First-principles data

Formula; Symmetry; System; Theory; Result
ScTa0.25Nb0.75O4; P2/c; randomly substituted solid solution; DFT (r2SCAN); "mean nearest-neighbor Nb–O bond distance 2.01 Å; mean nearest-neighbor Ta–O bond distance 2.00 Å"
Cr0.75V0.25B2; P6/mmm; randomly substituted solid solution; DFT (r2SCAN); "mean nearest-neighbor V–B bond distance 2.31 Å; mean nearest-neighbor Cr–B bond distance 2.30 Å"
Pt0.743Po0.257S2; P-3m1; random alloy; r2SCAN+rVV10; "mean nearest-neighbor Pt–S bond distance 2.40 Å; mean nearest-neighbor Po–S bond distance 2.71 Å"
GdLaSn2O7; Fd-3m; randomly substituted solid solution; DFT (r2SCAN); "mean nearest-neighbor Gd–O bond distance 2.48 Å; mean nearest-neighbor La–O bond distance 2.54 Å"